C7H13ClOPdS [#2]
functional: r²SCAN+rVV10
Vzz at the O nucleus: -16.8 ×10²¹ V/m²
O-site field-gradient asymmetry parameter: 0.11
magnitude of e²qQ/h at the O site: 10.4 MHz
frequency of the uppermost O NQR line: 3.12 MHz
Vzz at the S nucleus: -17.4 ×10²¹ V/m²
S-site field-gradient asymmetry parameter: 0.65

YSBr [#59]
functional: r²SCAN+rVV10
Vzz at the Y nucleus: -1.34 ×10²¹ V/m²
Y-site field-gradient asymmetry parameter: 0.88
Vzz at the S nucleus: 0.76 ×10²¹ V/m²
S-site field-gradient asymmetry parameter: 0.84
magnitude of e²qQ/h at the S site: 1.28 MHz
frequency of the uppermost S NQR line: 0.710 MHz

TaReSi [P-62m]
functional: r²SCAN
Vzz at the Ta nucleus: 19.6 ×10²¹ V/m²
Ta-site field-gradient asymmetry parameter: 0.00
magnitude of e²qQ/h at the Ta site: 1500 MHz
frequency of the uppermost Ta NQR line: 322 MHz
Vzz at the Re nucleus: 17.0 ×10²¹ V/m²
Re-site field-gradient asymmetry parameter: 0.30

Mg2InN [P63/mmc]
functional: r²SCAN
Vzz at the Mg nucleus: 1.45 ×10²¹ V/m²
Mg-site field-gradient asymmetry parameter: 0.00
magnitude of e²qQ/h at the Mg site: 7.00 MHz
frequency of the uppermost Mg NQR line: 2.10 MHz
Vzz at the In nucleus: -8.18 ×10²¹ V/m²
In-site field-gradient asymmetry parameter: 0.00

NaPTeO5 [#2]
functional: r²SCAN
Vzz at the Na nucleus: -0.77 ×10²¹ V/m²
Na-site field-gradient asymmetry parameter: 0.45
magnitude of e²qQ/h at the Na site: 1.94 MHz
frequency of the uppermost Na NQR line: 1.00 MHz
Vzz at the P nucleus: -3.53 ×10²¹ V/m²
P-site field-gradient asymmetry parameter: 0.12

La5Sn2C2 [#55]
functional: r²SCAN
Vzz at the Sn nucleus: -8.11 ×10²¹ V/m²
Sn-site field-gradient asymmetry parameter: 0.62
Vzz at the C nucleus: -3.85 ×10²¹ V/m²
C-site field-gradient asymmetry parameter: 0.22

Y2CuAl3 [#8]
functional: r²SCAN
Vzz at the Cu nucleus: -1.41 ×10²¹ V/m²
Cu-site field-gradient asymmetry parameter: 0.80
magnitude of e²qQ/h at the Cu site: 7.49 MHz
frequency of the uppermost Cu NQR line: 4.12 MHz

CaMgNiF6 [P-31c]
functional: r²SCAN+U
Vzz at the Ca nucleus: -0.69 ×10²¹ V/m²
Ca-site field-gradient asymmetry parameter: 0.00
magnitude of e²qQ/h at the Ca site: 0.684 MHz
frequency of the uppermost Ca NQR line: 0.147 MHz
Vzz at the Mg nucleus: 0.35 ×10²¹ V/m²
Mg-site field-gradient asymmetry parameter: 0.00

LaY2Cu4Ge4 [Immm]
functional: r²SCAN
Vzz at the La nucleus: 4.79 ×10²¹ V/m²
La-site field-gradient asymmetry parameter: 0.44
magnitude of e²qQ/h at the La site: 23.9 MHz
frequency of the uppermost La NQR line: 5.01 MHz
Vzz at the Y nucleus: 3.69 ×10²¹ V/m²
Y-site field-gradient asymmetry parameter: 0.02

La2RhCuGe2 [#187]
functional: r²SCAN
Vzz at the Cu nucleus: 6.03 ×10²¹ V/m²
Cu-site field-gradient asymmetry parameter: 0.00
magnitude of e²qQ/h at the Cu site: 32.1 MHz
frequency of the uppermost Cu NQR line: 16.0 MHz

YCu4Si3 [#123]
functional: r²SCAN
Vzz at the Y nucleus: 1.86 ×10²¹ V/m²
Y-site field-gradient asymmetry parameter: 0.00
Vzz at the Cu nucleus: 1.59 ×10²¹ V/m²
Cu-site field-gradient asymmetry parameter: 0.33
magnitude of e²qQ/h at the Cu site: 8.46 MHz
frequency of the uppermost Cu NQR line: 4.31 MHz

Y3PtIn3Sn2 [#189]
functional: r²SCAN
Vzz at the Sn nucleus: -17.6 ×10²¹ V/m²
Sn-site field-gradient asymmetry parameter: 0.00